Calculated properties

1. orthorhombic BaSi$_2$: HSE calculated band gap 1.28 eV [experimental value: band gap 1.3 eV (orthorhombic BaSi2 type, 300 K, indirect)]
2. CsLaGe$_2$O$_6$ in P4/mmm, no. 123, fixed CsLaSn$_2$O$_6$ cell: HSE calculated band gap 0.00 eV
3. CdAl4P4Te in R3m, +2% uniaxial strain along [11-20], other dimensions held: TASK calculated band gap 1.03 eV
4. Cu4SSeTe2 in P3m1, +2% (10-10) biaxial strain: SCAN+rVV10 calculated band gap 0.00 eV
5. CrHfCN in I-4m2, 1 + 1 superlattice: HSE calculated band gap 0.00 eV
6. CuPdF$_4$ in P2$_1$/c, no. 14: HSE calculated band gap 2.73 eV
7. Cs$_3$GaGe$_2$O$_7$ in C2/c, no. 15: HSE calculated band gap 4.99 eV
8. C11H9FN2O5 in P-1: HSE calculated band gap 4.11 eV